Calculated properties

Within r²SCAN, G-phase Al$_{16}$Co$_7$Zr$_6$ is found to have a zirconium site moment of 0.28 μB.
Within HSE06 with spin–orbit coupling, Ag$_2$S$_2$SeSn [#36] is found to have an intrinsic a-axis conductivity per unit relaxation time (σ$_a$/τ) at T = 600 K of 0.00018 ×10¹⁸ per Ω m s, an intrinsic a-axis conductivity per unit relaxation time (σ$_a$/τ) at T = 900 K of 0.0098 ×10¹⁸ per Ω m s, an undoped conductivity σ along lattice vector b divided by scattering time τ at 600 K of 0.00022 ×10¹⁸ per Ω m s, an undoped conductivity σ along lattice vector b divided by scattering time τ at 900 K of 0.012 ×10¹⁸ per Ω m s, a σ$_c$/τ (undoped, 600 K) of 0.00031 ×10¹⁸ per Ω m s and a σ$_c$/τ (undoped, 900 K) of 0.017 ×10¹⁸ per Ω m s.
Within r²SCAN, Ac$_6$O$_{12}$U [#148] is found to have an ab-plane hole mass of 4.8 m₀ and a hole effective mass along c of 20 m₀.
Within r²SCAN, AuPtRhZr [#47] is found to have a reflectivity for light of wavelength 450 nm of 62 %, a reflectivity for light of wavelength 550 nm of 63 %, a reflectivity for light of wavelength 633 nm of 61 % and a reflectivity for light of wavelength 650 nm of 60 %.
PbVO3 [P4mm] was studied in r2SCAN+U, where its effective mass of electrons equals 5.80 m₀.
V2FeB2 [Immm] was studied in r2SCAN with spin–orbit coupling, where its spin magnetization μ₀M equals 0.49 T.
Within r2SCAN with spin–orbit coupling, AlCo$_2$Ir$_2$Mn$_2$Si [#115] is found to have an Al orbital moment for magnetization along the c axis of 0.002 μB and a Si orbital moment for magnetization along the c axis of 0.003 μB.
Within r²SCAN, sodium orthoantimonate [#13] is found to have a calculated density of 4.36 g cm⁻³, a formation energy ΔE$_{cp}$ relative to the most competing phases of -95 meV per atom and an E$_{coh}$ per atom of 3.97 eV per atom.